Computed values

DFT-r2SCAN run on Rb₂TcOF₄ (P4/mmm, no. 123) finished: cell volume = 151.6 Å³, number of formula units Z = 1
MS0 run on open-framework Si (Si24) finished: unit cell volume (24 atoms) = 519.7 Å³, volume per atom = 21.65 Å³